Ag3Co3Al (R3m, no. 160) by SevenNet-l3i5 (machine-learned potential) → unit cell volume (hexagonal axes) 303.9 Å³, number of atoms in the cell 21
B2 RuGa by GGA-PBE → unit cell volume 28.07 Å³, number of atoms in the cell 2
gamma-GaSe (R3m) by PET-OMAD-S+D3(BJ) (machine-learned potential) → cell volume (hexagonal axes, Z = 6) 274.3 Å³, volume per atom 22.86 Å³
BaIrSi3 (I4mm) by r²SCAN → unit cell volume 193.9 Å³, number of atoms in the cell 10
CsLaO2 (P6_3/mmc, no. 194) by GGA-PBEsol → cell volume 164.0 Å³, number of formula units Z 2
LuNiSi2 (Cmcm, no. 63) by AM05 → unit cell volume 233.6 Å³, number of atoms in the cell 16
Ga5P2AsSb2 (Imm2, no. 44) by PET-OMAD-S (machine-learned potential) → unit cell volume 474.8 Å³, number of formula units Z 2
Pr3Ga3Ge2O10S3 (P-62c, no. 190) by PBE0 → unit cell volume 656.0 Å³, number of atoms in the cell 42